[r2SCAN] Pd9Sc2Ca (#166): partial DOS of Ca 3d states at EF per eV and Ca atom = 0.20, partial DOS of Sc 3d states at EF per eV and Sc atom = 0.54, partial DOS of Pd 4d states at EF per eV and Pd atom = 0.67
[r2SCAN] Co3FeSi4 (#146): partial DOS of Fe 3d states at EF per eV and Fe atom = 0.52, partial DOS of Co 3d states at EF per eV and Co atom = 0.33, partial DOS of Si 3p states at EF per eV and Si atom = 0.056
[r2SCAN] Ni2B (dinickel boride) (#62): partial DOS of Ni 3d states at EF per eV and Ni atom = 0.63, partial DOS of B 2p states at EF per eV and B atom = 0.26
[r2SCAN] NiBaAs2 (#42): partial DOS of Ba 5d states at EF per eV and Ba atom = 0.32, partial DOS of Ni 3d states at EF per eV and Ni atom = 0.87, partial DOS of As 4s states at EF per eV and As atom = 0.012, partial DOS of As 4p states at EF per eV and As atom = 0.34
[r2SCAN] La3Pd7Sb4 (C2/m): partial DOS of La 5d states at EF per eV and La atom = 0.42, partial DOS of La 4f states at EF per eV and La atom = 0.072, partial DOS of Pd 4d states at EF per eV and Pd atom = 0.33, partial DOS of Sb 5s states at EF per eV and Sb atom = 0.032, partial DOS of Sb 5p states at EF per eV and Sb atom = 0.57
[r2SCAN] Zr5Sn2C3 (R-3m): partial DOS of Zr 4d states at EF per eV and Zr atom = 0.40, partial DOS of Sn 5s states at EF per eV and Sn atom = 0.019, partial DOS of Sn 5p states at EF per eV and Sn atom = 0.20, partial DOS of C 2p states at EF per eV and C atom = 0.055
[r2SCAN] HfZrSn4 (Amm2): partial DOS of Hf 5d states at EF per eV and Hf atom = 0.47, partial DOS of Zr 4d states at EF per eV and Zr atom = 0.52, partial DOS of Sn 5s states at EF per eV and Sn atom = 0.038, partial DOS of Sn 5p states at EF per eV and Sn atom = 0.13
[r2SCAN+rVV10] GaSmSb2 (#20): partial DOS of Sm 5d states at EF per eV and Sm atom = 0.13, partial DOS of Ga 4s states at EF per eV and Ga atom = 0.026, partial DOS of Ga 4p states at EF per eV and Ga atom = 0.12, partial DOS of Sb 5s states at EF per eV and Sb atom = 0.018, partial DOS of Sb 5p states at EF per eV and Sb atom = 0.24
[r2SCAN] SnRh4Fe3 (#123): partial DOS of Fe 3d states at EF per eV and Fe atom = 0.40, partial DOS of Rh 4d states at EF per eV and Rh atom = 0.28, partial DOS of Sn 5s states at EF per eV and Sn atom = 0.013, partial DOS of Sn 5p states at EF per eV and Sn atom = 0.12
[r2SCAN] SrCaPt2 (P-6m2): partial DOS of Sr 4d states at EF per eV and Sr atom = 0.30, partial DOS of Ca 3d states at EF per eV and Ca atom = 0.19, partial DOS of Pt 5d states at EF per eV and Pt atom = 0.11
[r2SCAN] GaAg2Sr4 (#166): partial DOS of Sr 4d states at EF per eV and Sr atom = 0.55, partial DOS of Ag 4d states at EF per eV and Ag atom = 0.036, partial DOS of Ga 4s states at EF per eV and Ga atom = 0.020, partial DOS of Ga 4p states at EF per eV and Ga atom = 1.23
[r2SCAN] Au2Pt2Sc5 (#64): partial DOS of Sc 3d states at EF per eV and Sc atom = 0.98, partial DOS of Pt 5d states at EF per eV and Pt atom = 0.12, partial DOS of Au 5d states at EF per eV and Au atom = 0.064
[r2SCAN] La3Cu4Ga2 (C2/m): partial DOS of La 5d states at EF per eV and La atom = 0.95, partial DOS of La 4f states at EF per eV and La atom = 0.13, partial DOS of Cu 3d states at EF per eV and Cu atom = 0.10, partial DOS of Ga 4s states at EF per eV and Ga atom = 0.040, partial DOS of Ga 4p states at EF per eV and Ga atom = 0.97
[r2SCAN+rVV10] ordered Ba1.5Sr0.5Cu (#12): partial DOS of Ba 5d states at EF per eV and Ba atom = 0.95, partial DOS of Sr 4d states at EF per eV and Sr atom = 0.69, partial DOS of Cu 3d states at EF per eV and Cu atom = 0.050
[r2SCAN] Zn5Ni6Ge (#65): partial DOS of Ni 3d states at EF per eV and Ni atom = 0.66, partial DOS of Zn 3d states at EF per eV and Zn atom = 0.011, partial DOS of Ge 4s states at EF per eV and Ge atom = 0.056, partial DOS of Ge 4p states at EF per eV and Ge atom = 0.44
[r2SCAN] Ga4Pd3Y2 (#64): partial DOS of Y 4d states at EF per eV and Y atom = 0.79, partial DOS of Pd 4d states at EF per eV and Pd atom = 0.22, partial DOS of Ga 4s states at EF per eV and Ga atom = 0.042, partial DOS of Ga 4p states at EF per eV and Ga atom = 0.41
[r2SCAN+rVV10] PrP (praseodymium phosphide) (#225): partial DOS of Pr 5d states at EF per eV and Pr atom = 0.068, partial DOS of P 3p states at EF per eV and P atom = 0.096
[r2SCAN] V4Ti (#136): partial DOS of Ti 3d states at EF per eV and Ti atom = 0.98, partial DOS of V 3d states at EF per eV and V atom = 0.89
[r2SCAN] LaMg3Ir2 (C2/m): partial DOS of La 5d states at EF per eV and La atom = 0.47, partial DOS of La 4f states at EF per eV and La atom = 0.051, partial DOS of Ir 5d states at EF per eV and Ir atom = 0.34
[r2SCAN+rVV10] La3ScO (Pm-3m): partial DOS of La 5d states at EF per eV and La atom = 0.79, partial DOS of La 4f states at EF per eV and La atom = 0.086, partial DOS of Sc 3d states at EF per eV and Sc atom = 1.04, partial DOS of O 2p states at EF per eV and O atom = 0.027
[r2SCAN] Sc5Ga2Ge2 (Cmce): partial DOS of Sc 3d states at EF per eV and Sc atom = 0.49, partial DOS of Ga 4s states at EF per eV and Ga atom = 0.008, partial DOS of Ga 4p states at EF per eV and Ga atom = 0.34, partial DOS of Ge 4s states at EF per eV and Ge atom = 0.007, partial DOS of Ge 4p states at EF per eV and Ge atom = 0.38
[r2SCAN] Mo4Ta (#139): partial DOS of Ta 5d states at EF per eV and Ta atom = 0.30, partial DOS of Mo 4d states at EF per eV and Mo atom = 0.30
[r2SCAN] Fe6MgY12 (#204): partial DOS of Y 4d states at EF per eV and Y atom = 0.98, partial DOS of Fe 3d states at EF per eV and Fe atom = 0.51
[r2SCAN] FeSc3C3 (#63): partial DOS of Sc 3d states at EF per eV and Sc atom = 0.46, partial DOS of Fe 3d states at EF per eV and Fe atom = 0.47, partial DOS of C 2p states at EF per eV and C atom = 0.19
[r2SCAN] La2Au4InSn3 (P-4m2): partial DOS of Sn 5p states at EF per eV and Sn atom = 0.31
[r2SCAN] Au2CuTi (#47): partial DOS of Ti 3d states at EF per eV and Ti atom = 0.88, partial DOS of Cu 3d states at EF per eV and Cu atom = 0.072, partial DOS of Au 5d states at EF per eV and Au atom = 0.078
[r2SCAN+rVV10] K3Pu3SnS8 (R-3m): partial DOS of Pu 6d states at EF per eV and Pu atom = 0.078, partial DOS of Pu 5f states at EF per eV and Pu atom = 1.91, partial DOS of Sn 5s states at EF per eV and Sn atom = 0.23, partial DOS of Sn 5p states at EF per eV and Sn atom = 0.010, partial DOS of S 3p states at EF per eV and S atom = 0.046
[r2SCAN] V6Ga5 (P63/mmc): partial DOS of V 3d states at EF per eV and V atom = 0.83, partial DOS of Ga 4s states at EF per eV and Ga atom = 0.007, partial DOS of Ga 4p states at EF per eV and Ga atom = 0.12
[r2SCAN] ordered Ba0.4Ca0.6 (#64): partial DOS of Ba 5d states at EF per eV and Ba atom = 0.68, partial DOS of Ca 3d states at EF per eV and Ca atom = 0.42
[r2SCAN] AuPtNi14 (#38): partial DOS of Ni 3d states at EF per eV and Ni atom = 0.84, partial DOS of Pt 5d states at EF per eV and Pt atom = 0.47, partial DOS of Au 5d states at EF per eV and Au atom = 0.19
[r2SCAN+U] Ni2MgO4 (#63): partial DOS of Ni 3d states at EF per eV and Ni atom = 0.22, partial DOS of O 2p states at EF per eV and O atom = 0.21
[r2SCAN] MnMoV4 (#123): partial DOS of V 3d states at EF per eV and V atom = 0.87, partial DOS of Mo 4d states at EF per eV and Mo atom = 0.58, partial DOS of Mn 3d states at EF per eV and Mn atom = 0.52